{"formula": "Zr2AgIn", "sg": "P4/mmm, No. 123", "xc": "PBEsol", "volume of the conventional unit cell (Z = 1) [Å³]": 80.49}
{"formula": "AgZn2GaSe4", "sg": "I-42m, No. 121", "xc": "r²SCAN", "volume of the conventional unit cell (16 atoms) [Å³]": 380.2, "volume per atom [Å³]": 23.76}
{"formula": "Cu3PdSbSe5", "sg": "P3m1, No. 156", "xc": "r²SCAN+rVV10", "unit cell volume (Z = 1) [Å³]": 208.6, "volume per atom [Å³]": 20.86}
{"formula": "Mg5S3Te2", "sg": "Immm, No. 71", "xc": "LDA", "cell volume [Å³]": 412.9, "number of formula units Z": 2}